Calculated properties

AlMg/amorphous hafnium oxide; r2SCAN meta-GGA (remark: a learned potential made the glass); vacuum work function of the separated metal slab: 3.62 eV; unrelaxed work of separation: 2.12 J m⁻²
HfTa<sub>2</sub>C<sub>3</sub> [No. 71]; r2SCAN meta-GGA; atomic volume: 11.5 Å³/atom